Computed values

At the r2SCAN level, V₄GaC₂ (P6₃/mmc) shows a cell volume (Z = 2) of 158.3 Å³.

At the r²SCANh level, CsLu₃O₅ (Cmcm) shows a conventional cell volume (36 atoms) of 560.5 Å³ and a volume per atom of 15.57 Å³.

At the PBEsol level, MgCoO₂ (R3̄m) shows a unit cell volume (hexagonal axes, 12 atoms) of 109.9 Å³.

At the r²SCAN+rVV10 level, HfTe3 (Cmcm) shows a unit cell volume (Z = 4) of 473.1 Å³.

At the PBEsol level, GaSi₂Ge (R3m) shows a conventional cell volume (hexagonal axes) of 213.6 Å³ and a number of formula units Z of 3.

According to SevenNet-0 (machine-learned potential), Au₃Cu (Pm3̄m) has a conventional cell volume (Z = 1) of 66.48 Å³.

According to HSE06, Li₂Sr(O₂)₂ (C2/m) has a unit cell volume of 157.6 Å³ and a number of atoms in the cell of 14.

At the r2SCAN level, V₂Cu₂C (R3̄m) shows a cell volume (hexagonal axes, Z = 3) of 172.6 Å³.